DFT results

crystal & symmetry & theory & remark & net magnetic moment [μB/formula unit] \\
\hline
Ru2MnGe & Fm-3m & PBE+D3 & in its own antiferromagnetic order & 0.00 \\
Ce2O2S & P-3m1 & LDA+U & - & 2.0 \\
MnRhTe & F-43m & HSEsol & - & 4.22 \\
Y2ZnGeO6 & I41/a & DFT (r2SCAN) & - & 0.00 \\
Fe2MnPt3Ni2 & Cmmm & DFT (r2SCAN) & another spin order may be lower & 13.08 \\
Cs2Li2CoO4 & P-1 & r2SCAN+U & - & 0.00 \\
AuInO2 & P63/mmc & r2SCAN+rVV10 & - & 0.00 \\
Na2CoFeF6 & C2/m & DFT (PBE) & another spin order may be lower & 7.0 \\
NaTlBi2S4 & P2/m & r2SCAN+rVV10 & - & 0.00 \\
TlAg6Cu6Al11S24 & P1 & r2SCANh & - & 0.00 \\
ZrOs2 & P63/mmc & DFT (r2SCAN) & - & 0.00 \\
CuMg2AlSe4 & I-4 & r2SCAN+rVV10 & - & 0.00 \\
MoTe2 & R-3m & r2SCAN+rVV10 & - & 0.00 \\
Ru3CoAgAl4 & Fmm2 & hybrid DFT (HSE06) & another spin order may be lower & 2.98 \\
Tm3InC & Pm-3m & DFT (r2SCAN) & 4f moments left out & 0.00 \\
Bi4Ge5HO14(BO3) & P1 & r2SCANh & - & 0.00 \\